Calculated properties

formula, symmetry, method, "magnitude of the Ni spin magnetic moment with spin-orbit coupling, excluding 4f moments [Bohr magnetons]", "net spin magnetic moment with spin-orbit coupling, excluding 4f moments [μB per formula unit]"
TmNi4Au, F-43m, r²SCAN, 0.33, 1.07